DFT results

Within r²SCAN, the (11-2) surface of Zn7Ge(SH)8Cl8 (P1) is found to have a surface energy of 0.2 J/m2.

The (01-12) surface of NiCuAl (P3m1) (no spin) was studied in r²SCAN, where its surface energy equals 1.8 J/m2.

Within r²SCAN, the (001) triclinic KTlRe<sub>2</sub>O<sub>8</sub> surface (P1) is found to have a surface energy of 0.2 J/m2.

the (011) MnP-type RhAs surface was studied in PBEsol, where its surface energy equals 0.9 J/m2.

Within r2SCAN+rVV10, the (11-21) trigonal HfTiMnNiSi<sub>2</sub> surface (P31m) is found to have a surface energy of 2.5 J/m2.

Within r²SCAN, the (10-14) rhombohedral Sc<sub>2</sub>SnSb surface (R-3m) is found to have a surface energy of 0.6 J/m2.

Within r²SCAN, the (10-12) hexagonal SrAuAs surface (P6<sub>3</sub>/mmc) is found to have a surface energy of 0.7 J/m2.

the (02-21) rhombohedral CoZn<sub>3</sub> surface (R3) was studied in r²SCAN, where its surface energy equals 1.2 J/m2.